[r2SCAN+rVV10] Bi2S5Sn2 (space group P-3m1, no. 164): total magnetic moment = 0.00 μB per formula unit
[r2SCAN+rVV10] MoO8V2 (space group Pmmn, no. 59): total magnetic moment = 0.00 μB per formula unit
[r²SCAN] Cs2Nb2O10Sr2Ti (space group Fmm2, no. 42): total magnetic moment = 0.00 μB per formula unit
[r²SCAN] Co3Ir7 (space group C2/m, no. 12): total magnetic moment = 0.00 μB per formula unit
[r2SCAN+rVV10] AgVS2 (space group Cm) (remark: the magnetic order is undecided): total magnetic moment = 2.0 μB per formula unit
[r²SCAN] Co2Cu2H5Ni6 (space group Cmmm, no. 65) (remark: the magnetic order is undecided): total magnetic moment = 0.00 μB per formula unit
[r²SCAN] CrGa8Ti7 (space group I4/mmm, no. 139): total magnetic moment = 0.00 μB per formula unit
[r²SCAN] Li3CuBeS3 (space group Cm): total magnetic moment = 0.00 μB per formula unit